{"compound": "Ac2InTe", "space_group": "Fm-3m, no. 225", "system": "(110) surface plane", "method": "r2SCAN", "specific surface energy [J/m²]": 0.52}
{"compound": "AuS2Sb", "space_group": "Cm, no. 8", "method": "PET-MAD-S 1.6+D3(BJ) (machine-learned potential)", "E_f [eV/atom]": -0.06}
{"compound": "CeMgN2", "space_group": "R-3m, no. 166", "method": "r2SCAN", "theoretical density [g/cm3]": 5.86, "formation energy with respect to competing phases [meV atom⁻¹]": 54, "cohesive energy per atom [eV/atom]": 5.08}
{"compound": "CaIrP2Rh", "space_group": "P3221, no. 154", "method": "r2SCAN", "in-plane (ab) hole effective mass [m0]": 1.6, "c-axis hole effective mass [m0]": 0.70}
{"compound": "Na3IrH6", "space_group": "Pnma", "method": "r2SCAN", "hull distance [meV atom⁻¹]": 0.0, "cohesive energy per atom [eV/atom]": 2.90, "theoretical density [g/cm3]": 3.85, "formation energy with SOC [eV/atom]": -0.466}
{"compound": "PdSbAs", "space_group": "Pmn21", "system": "-0.8% biaxial strain in the (001) plane", "method": "SevenNet-0 (machine-learned potential)", "remark": "doubtful: it relaxed to a cell whose proportions differ from the given one's by over 8%", "frequency of the lowest Γ-point optical mode (negative values denote imaginary frequencies) [cm^-1]": 32.53}
{"compound": "Ba3YN3", "space_group": "P21/c", "method": "r2SCAN", "magnetic moment per atom [μ_B/atom]": 0.00}
{"compound": "CoCuHfS4", "space_group": "Imma, no. 74", "method": "r2SCAN", "bandgap pressure coefficient αP [meV/GPa]": -9.1, "theoretical band-gap deformation potential dE_g/d ln V [eV]": 0.91, "theoretical volume deformation potential of the minimum direct band gap [eV]": 2.40, "bulk modulus (K) [GPa]": 101}
{"compound": "bixbyite In2O3", "space_group": "Ia-3", "system": "C on O's site next to Si on In's site", "method": "HSE06", "remark": "C_O–Si_In(+3) has rearranged away from the named sites; shallow levels aren't counted", "most negative thermodynamically stable charge state [e]": 3}
{"compound": "Sr2CuO2Br", "space_group": "R-3m", "method": "DD-PBE0", "theoretical band gap [eV]": 5.02}
{"compound": "CmPd3", "space_group": "Pm-3m, no. 221", "method": "r2SCAN", "Cm 6d orbital occupancy per atom": 2.1, "Cm 6d band centre vs. EF (occupied states) [eV]": -2.84, "Cm 5f orbital occupancy per atom": 7.2, "Cm 5f band centre vs. EF (occupied states) [eV]": -2.60, "Pd 4d orbital occupancy per atom": 9.3, "centre of gravity of the occupied Pd 4d states with respect to the Fermi energy [eV]": -2.52}
{"compound": "GdHf2LaO7", "space_group": "Imma, no. 74", "method": "HSE06", "theoretical minimum direct energy gap [eV]": 5.48, "theoretical energy gap including spin-orbit interaction [eV]": 5.32}